Calculated properties

Q: What does a photovoltaic cell's simulation (drift-diffusion, with HSE06's gap and AMSET on r²SCAN's bands) give for ZnIn2SnO6 (R3)?
A: The power conversion efficiency under lamp illumination is 0 %, the fill factor (FF) under the lamp is 56 %, the short-circuit current per unit incident power under lamp illumination is 0 mA/W and the Voc under lamp light is 1.61 V.